r2SCAN+D3(BJ) gives trigonal Ti2ZrHfS8 (P3m1) (ε_[11-20] = -2%, uniaxial) (remark: without LO-TO splitting) a maximum zone-center phonon frequency (no LO-TO splitting) of 385 cm^-1. r2SCAN+rVV10 gives CsMnP (P4/nmm) (at 600 K) a median group velocity v_g of the heat carriers in the most thermally resistive direction of 0.89 km/s and a median lifetime of heat-carrying phonons along the direction of lowest thermal conductivity of 9.5 ps. r2SCAN meta-GGA predicts that CeFeSi-type TiGdGe has a density of states at the Fermi energy of 0.34 per eV per atom. DFT (PBEsol) gives monoclinic Sn9Ge3Si8 (C2) an average volume per atom of 26.5 Å³ per atom. r2SCAN+rVV10 predicts that orthorhombic TlNCl (Immm) has a principal EFG component V_zz at the Cl site of 0.62 ×10²¹ V/m², a η of the EFG at Cl of 0.49, a magnitude of the Cl quadrupole coupling constant of 1.23 MHz and a highest ν_NQR(Cl) of 0.639 MHz. r2SCAN meta-GGA predicts that tetragonal Pt9FeTa2 (P4/mmm) has a ΔE_f of -0.59 eV per atom. r2SCAN meta-GGA predicts that rhombohedral Ta12Ca7SiO38 (R3) has a volumetric mass density of 6.39 g/cm3, a signed distance to the hull of all other phases (positive above) of 180 meV atom⁻¹ and a cohesive energy per atom of 6.93 eV per atom. DFT (PBEsol) gives tetragonal NbZrN (P4/nmm) a computed energy band gap of 0.00 eV.